When the (1-10) surface of Cs8VAs14O3F in P1 is calculated with r²SCAN+rVV10 (remark: perhaps lowered by a distortion), the surface energy is 0.20 J m-2.
When a (11-1) slab of NdCuTe2 in P2_1/c is calculated with r²SCAN+rVV10, the surface energy is 0.49 J m-2.
We ran DFT-r2SCAN on a (112) slab of Mn2FeAl in Imm2 and found that its surface energy is 1.93 J m-2.
We ran r²SCAN+rVV10 on a (103) slab of ScSbS3 in Pnma and found that its surface energy is 0.37 J m-2.
We ran DFT-r2SCAN on a (0001) slab of Sc3WRe5 in R-3m and found that its surface energy is 2.73 J m-2.
We ran DFT-r2SCAN on a (20-21) slab of Zr6Nb3C2N7 in P-6m2 and found that its surface energy is 2.30 J m-2.
We ran DFT-r2SCAN on a (100) slab of Hf2Co in Fd-3m (treated as non-magnetic) and found that its surface energy is 2.07 J m-2.
When a (110) slab of MgNb2Si2 in P4/mbm is calculated with DFT-r2SCAN, the surface energy is 1.94 J m-2.
We ran DFT-r2SCAN on a (110) slab of antifluorite Sr2Si and found that its surface energy is 0.59 J m-2.
We ran DFT-r2SCAN on a (041) slab of SmNiB4 in Pbam (treated as non-magnetic) and found that its surface energy is 1.84 J m-2.
When the (10-11) surface of Ca2Cu9Au in P-6m2 is calculated with DFT-r2SCAN, the surface energy is 1.28 J m-2.
We ran DFT-r2SCAN on a (21-30) slab of YNi2Al3 in P6/mmm (treated as non-magnetic) and found that its surface energy is 1.78 J m-2.